First-principles data

| Formula | Space group | System | Theory | Donor ionisation energy (E_C − E_D) [eV] | Energy of the defect's acceptor level (E_VBM = 0) [eV] | Deepest defect level measured from the nearest band edge [eV] | Defect PL peak position [eV] | Classical capture barrier height in the configuration coordinate diagram [eV] |
|---|---|---|---|---|---|---|---|---|
| LiNb3O8 | P21/c, monoclinic | Nb-site Mo | r²SCAN, against HSE06's band edges | 1.14 | 3.90 | 1.14 | 2.60 | 1.86 |